DFT results

Compound, Symmetry, Method, Highest zone-centre phonon wavenumber with the longitudinal-optical (LO) correction [1/cm], Greatest of the three principal refractive indices
Li4Mo3O8, C2, "r²SCAN+U, with HSE06's ε∞", 773, 2.49
Ca3Mn2O12W2, P1, "r²SCAN+U, with HSE06's ε∞", 893, 2.28